| compound | space group | system | functional | result |
|---|---|---|---|---|
| Sc2GeO5 | C2/c | - | GW (G₀W₀@r2SCAN) | computed smallest direct gap 7.15 eV; quasi-particle pole strength at the valence band top 0.77; quasiparticle residue at the bottom of the conduction band 0.81; computed band gap with SOC 7.12 eV; computed min. direct gap (incl. SOC) 7.15 eV |
| ordered Ba0.5Sr0.5CuO2 | Amm2 | - | r²SCAN | magnetic transition temperature (MFA) 474 K; θCW -359 K; spin wave (SW) bandwidth WSW 483 meV |
| Pt7Ca3B2 | R-3m | - | Eliashberg theory (on r2SCAN's linear response, with PBEsol's spin-orbit correction) | Sommerfeld coefficient γ (r2SCAN, SOC-corrected where applicable) 6.24 mJ/(mol K²); r2SCAN superconducting critical temperature from the anisotropic Eliashberg equations with any spin–orbit coupling (SOC) correction applied 0.0 K; electron-phonon coupling strength from r²SCAN with any correction for spin-orbit interaction 0.17; Tc from the isotropic Eliashberg equations using r2SCAN with any SOC correction applied 0.0 K; λep⟨(ħω)²⟩ 132 meV²; r2SCAN logarithmically averaged phonon energy ħω_log, with the spin-orbit coupling correction if any 15.7 meV |
| ScLuLa6O2 | Fm-3m | (001) in-plane biaxial strain of +0.5% | HISS+SOC | atomic volume 27.9 Å^3/atom |